optB86b-vdW gives Nb2Rb3AsSe11 (space group Cc) a volume of the conventional unit cell (Z = 4) of 1965 Å³.

DFT-PBE predicts that Mg2TiGeO6 (space group R3) has a conventional cell volume (hexagonal axes) of 309.0 Å³, a number of formula units Z of 3 and a volume per atom of 10.30 Å³.

HSE06+D3 gives Sc2CdS4 (space group R-3m) a unit cell volume (hexagonal axes, 21 atoms) of 447.1 Å³.

DFT (r2SCAN) predicts that MoCu4Si3 (space group P4/mmm) has a unit cell volume (8 atoms) of 106.0 Å³.